Computed values

With Boltzmann equation in PET-MAD, on a structure that the potential relaxed and DFT didn't, we obtain for Rb2Ag3GaTe4 (Ibam) (temperature: 300) a mean ratio of phonon linewidth to phonon frequency at room temperature from the Boltzmann equation with MLIP force constants of 8.93 %.